Calculated properties

- Ga1 O3 Sb1 (R3m): DFT (r2SCAN) volume of the unit cell (hexagonal axes) 189.6 Å³, number of formula units Z 3
- ordered PbZr$_{0.5}$Ti$_{0.5}$O$_{3}$ (I4/m): DFT-PBEsol cell volume V (20 atoms) 259.2 Å³
- As1 Br2 Pb4 Sb1 (P2/m): SCAN unit cell volume (8 atoms) 254.4 Å³
- KYSe$_{2}$ (potassium yttrium selenide) (R$\bar{3}$m): HISS cell volume V (hexagonal axes) 347.9 Å³, number of formula units Z 3
- Rb$_{2}$AgCuBr$_{6}$ (rubidium silver copper bromide) (I4/mmm): r²SCAN+rVV10 unit cell volume (Z = 2) 570.0 Å³
- Co$_{2}$Pd$_{3}$Si$_{10}$ (cobalt palladium silicide) (I4/mmm): DFT (r2SCAN) cell volume 431.0 Å³, number of formula units Z 2
- SrAgSi (strontium silver silicide) (P6$_{3}$/mmc): DFT-PBEsol unit cell volume (Z = 2) 146.7 Å³
- SnZnO2 (P4mm): rev-vdW-DF2 conventional cell volume 69.04 Å³, number of formula units Z 1
- C7 Ge1 Si7 Sn1 (P3m1): DFT (LDA) volume of the conventional unit cell (16 atoms) 189.6 Å³
- Y$_{5}$AgSe$_{8}$ (yttrium silver selenide) (I$\bar{4}$): N12 volume of the unit cell 628.3 Å³, number of atoms in the cell 28
- TlCo$_{6}$InO$_{8}$ (thallium cobalt indium oxide) (I4/m): PBE+U volume of the conventional unit cell 417.6 Å³, number of formula units Z 2
- NaLaTi2O6 (P4/mmm): MACE-MPA-0 (machine-learned potential) conventional cell volume (10 atoms) 119.6 Å³, volume per atom 11.96 Å³
- CuW$_{2}$O$_{6}$ (copper tungsten oxide) (Fm$\bar{3}$m): DFT-PBEsol unit cell volume 450.5 Å³, number of formula units Z 4
- La-Au-Ga compound LaAuGa$_{3}$ (I4mm): hybrid DFT (HSE06) conventional cell volume (10 atoms) 206.5 Å³
- Mg-Ag-Zn-Sn compound MgAgZnSn (F$\bar{4}$3m): DFT-PBEsol conventional cell volume (16 atoms) 307.4 Å³
- Ge1 N8 Si2 Sn3 (Cm): hybrid DFT (HSE06) volume of the unit cell 304.1 Å³, number of formula units Z 2
- langbeinite-type Cs$_{2}$Mg$_{2}$W$_{3}$O$_{12}$: DFT (r2SCAN) cell volume V 1300 Å³, number of formula units Z 4, volume per atom 17.10 Å³
- Hf-Au-Zn compound HfAuZn (P$\bar{6}$m2): DFT (r2SCAN) unit cell volume 52.39 Å³, number of atoms in the cell 3, volume per atom 17.46 Å³
- In$_{6}$Al$_{2}$O (indium aluminum oxide) (Fm$\bar{3}$m): DFT (LDA) volume of the conventional unit cell 771.8 Å³, number of formula units Z 4, volume per atom 21.44 Å³
- Mn$_{4}$O$_{5}$ (manganese oxide) (I4/m): DFT (r2SCAN) unit-cell volume (18 atoms) 216.5 Å³
- Ti2ZnSb3 (P-4m2): DFT (r2SCAN) volume of the unit cell (Z = 1) 121.3 Å³
- S1 Se1 W1 (P$\bar{6}$m2): optB88-vdW volume of the unit cell 118.9 Å³, number of atoms in the cell 6
- Ca4 N4 S1 Se1 (C2): hybrid DFT (HSE06) unit cell volume 376.9 Å³, number of formula units Z 2
- LaIrRhPt3 (Imma): DFT-PBEsol volume of the conventional unit cell (24 atoms) 427.5 Å³, volume per atom 17.81 Å³